Calculated properties

According to DFT (r2SCAN), tetragonal Ti₄NbRh₃ (P4/mmm) has a Vzz(Nb) of 9.52 ×10²¹ V/m², an EFG asymmetry (Nb) of 0.00, an absolute value of eQV_zz/h at the niobium nucleus of 73.6 MHz and a highest-frequency Nb NQR line of 12.3 MHz.
According to r2SCAN+rVV10, P (P-3m1) has a Vzz(P) of -6.91 ×10²¹ V/m² and an EFG asymmetry (P) of 0.00.
According to DFT (r2SCAN), tetragonal LaAgAsO (P4/nmm) has a Vzz(As) of -6.92 ×10²¹ V/m², an EFG asymmetry (As) of 0.00, an absolute value of eQV_zz/h at the arsenic nucleus of 52.0 MHz, a highest-frequency As NQR line of 26.0 MHz, a Vzz(O) of 0.68 ×10²¹ V/m² and an EFG asymmetry (O) of 0.00.
According to DFT (r2SCAN), HfAgAu4 (C2/m) has a Vzz(Hf) of -8.51 ×10²¹ V/m², an absolute value of eQV_zz/h at the hafnium nucleus of 693 MHz, a highest-frequency Hf NQR line of 134 MHz, a Vzz(Ag) of -1.52 ×10²¹ V/m² and an EFG asymmetry (Ag) of 0.97.
According to DFT (r2SCAN), Ag3IrCl2F6 (C2/m) has a Vzz(Cl) of 9.50 ×10²¹ V/m², an EFG asymmetry (Cl) of 0.89, an absolute value of eQV_zz/h at the chlorine nucleus of 18.8 MHz and a highest-frequency Cl NQR line of 10.6 MHz.
At the DFT (r2SCAN) level, orthorhombic LaEuPt₂ (Amm2) shows a Vzz(La) of 1.92 ×10²¹ V/m², an EFG asymmetry (La) of 0.51, an absolute value of eQV_zz/h at the lanthanum nucleus of 9.55 MHz and a highest-frequency La NQR line of 1.99 MHz.
According to DFT (r2SCAN), Y5AlSi2 (I4/mcm) has a Vzz(Al) of 0.16 ×10²¹ V/m², an EFG asymmetry (Al) of 0.00, an absolute value of eQV_zz/h at the aluminum nucleus of 0.555 MHz, a highest-frequency Al NQR line of 0.166 MHz, a Vzz(Si) of 2.86 ×10²¹ V/m² and an EFG asymmetry (Si) of 0.32.
At the r2SCAN+U level, rhombohedral TiRuF₆ (R3̄) shows a Vzz(Ti) of -0.85 ×10²¹ V/m², an EFG asymmetry (Ti) of 0.00, an absolute value of eQV_zz/h at the titanium nucleus of 5.05 MHz, a highest-frequency Ti NQR line of 1.08 MHz, a Vzz(Ru) of 1.19 ×10²¹ V/m² and an EFG asymmetry (Ru) of 0.00.
At the DFT (r2SCAN) level, Ba3MoO6 (R-3) shows a Vzz(Ba) of 5.99 ×10²¹ V/m², an EFG asymmetry (Ba) of 0.77, an absolute value of eQV_zz/h at the barium nucleus of 34.2 MHz and a highest-frequency Ba NQR line of 18.7 MHz.
At the DFT (r2SCAN) level, hexagonal La₂Au₆Ge₃ (P6̄2m) shows a Vzz(La) of 3.62 ×10²¹ V/m², an EFG asymmetry (La) of 0.00, an absolute value of eQV_zz/h at the lanthanum nucleus of 18.1 MHz, a highest-frequency La NQR line of 3.87 MHz and a Vzz(Ge) of -1.35 ×10²¹ V/m².
At the DFT (r2SCAN) level, rhombohedral Au₆GaSn (R3̄) shows a Vzz(Ga) of -7.91 ×10²¹ V/m², an EFG asymmetry (Ga) of 0.01, an absolute value of eQV_zz/h at the gallium nucleus of 32.7 MHz, a highest-frequency Ga NQR line of 16.4 MHz, a Vzz(Sn) of 15.5 ×10²¹ V/m² and an EFG asymmetry (Sn) of 0.04.
According to r2SCAN+rVV10, CH14CoN11O7 (I41md) has a Vzz(Co) of -1.02 ×10²¹ V/m², an EFG asymmetry (Co) of 0.13, an absolute value of eQV_zz/h at the cobalt nucleus of 10.4 MHz, a highest-frequency Co NQR line of 2.22 MHz, a Vzz(C) of 1.48 ×10²¹ V/m² and an EFG asymmetry (C) of 0.08.